Calculated properties

formula & symmetry & case & method & remark & result & experimental value \\
\hline
Na & Im-3m & - & revPBE & - & c33 7.9 GPa; c44 5.7 GPa; c66 5.7 GPa & C44 = 4.34 GPa (bcc, single crystal, 299 K) \\
Na2Sr3NpS6 & C2/m & - & r²SCAN+rVV10 shifted to the HSE06 gap & - & direct absorption edge (α = 1 μm⁻¹) 3.03 eV; calculated absorption onset relative to the band gap 0.14 eV; direct absorption edge (α = 10 μm⁻¹) 3.59 eV; optical absorption coefficient for vertical transitions at a wavelength of 589 nm 0.00 per μm; maximum theoretical PV efficiency for a 0.5-micrometer-thick absorber (direct absorption only) 3.1 % & - \\
Ti5RuIr4 intermetallic & P4/mmm, No. 123 & - & r2SCAN & - & CIE L* 75; a* (CIELAB colour) -2; CIE 1976 b* coordinate -5; chroma C* 5 & - \\
calcium manganese iridium silicide Ca2MnIr4Si3 & P-4m2, No. 115 & - & r2SCAN & - & mean atoms-in-molecules (AIM) charge on Ca 1.43 e; mean atoms-in-molecules (AIM) charge on Mn 0.77 e; mean atoms-in-molecules (AIM) charge on Ir -1.70 e; mean atoms-in-molecules (AIM) charge on Si 1.06 e & - \\
hexagonal La2O3 & - & substitutional F on the O site complexed with substitutional Ge on the La site & r2SCAN & - & metastable (2+/+) charge transition level above the VBM 3.11 eV; metastable (+/0) charge transition level above the VBM 2.08 eV; metastable (0/−) charge transition level above the VBM 4.01 eV; metastable (3−/4−) charge transition level above the VBM 3.50 eV & - \\
YCoSn3 intermetallic & I4mm, No. 107 & - & r2SCAN & - & reflectivity (450 nm) 50 %; reflectivity (550 nm) 56 %; reflectivity (633 nm) 57 %; reflectivity (650 nm) 57 % & - \\
chalcopyrite ZnGeP2 & I-42d & Al on Ge's site & HSE06 & - & (0/−) charge transition level above the VBM 0.03 eV; (0/−) charge transition level below the CBM 1.86 eV & - \\
lithium rhodium fluoride LiRhF6 & R-3, No. 148 & (01-12) surface plane, F termination above 2 F & r2SCAN & - & Δz of surface F (positive away from the slab center) 0.04 Å & - \\
CaTiSi2O7 & C2, No. 5 & p-type conduction & HSE06 with spin–orbit coupling & - & thermopower at 900 K for a doping level of 1e+18 cm⁻³ 816 uV/K; thermopower at 900 K for a doping level of 1e+19 cm⁻³ 617 uV/K; thermopower at 900 K for a doping level of 1e+20 cm⁻³ 419 uV/K; thermopower at 900 K for a doping level of 1e+21 cm⁻³ 225 uV/K & - \\
NiAlNO & P4/nmm & (101) surface, 12.5 Å film & r2SCAN & - & ⟨dNN⟩ 1.864 Å; extent of the slab's atomic coordinates along the surface normal 10.57 Å; minimum distance between any two atoms 1.832 Å & - \\
lanthanum copper oxide La3Cu2O6 & I4/mmm, No. 139 & - & r2SCAN & - & V/N 14.1 Å³/atom & - \\
MgAgZn4Al6 intermetallic & C2/m, No. 12 & - & LDA & doubtful: it includes the strain energy of another functional's geometry & formation enthalpy 0.03 eV per atom & - \\
tetragonal zircon BiVO4 & - & - & r2SCAN & - & E_hull 0.0 meV atom⁻¹; cohesive energy per atom 5.17 eV per atom; crystallographic density Dx 6.26 g cm⁻³; ΔEf with SOC -2.019 eV per atom & density = 6.25 g/cm³ (dreyerite, X-ray) \\
CaAg2PdF6 & C2/m & - & r2SCAN & - & Ag 4d orbital occupancy per atom 9.9; Ag 4d-band center vs. VBM (occupied states) -1.18 eV; Pd 4d orbital occupancy per atom 8.4; Pd 4d-band center vs. VBM (occupied states) -2.11 eV; F 2p orbital occupancy per atom 5.7; F 2p-band center vs. VBM (occupied states) -4.15 eV & - \\
calcium palladium platinum phosphide Ca4Pd5PtP6 & Immm, No. 71 & - & r2SCAN & - & V/N 17.8 Å³/atom & - \\
strontium magnesium telluride Sr4MgTe5 & I4/mmm, No. 139 & - & HSE06 & - & V/N 35.5 Å³/atom & - \\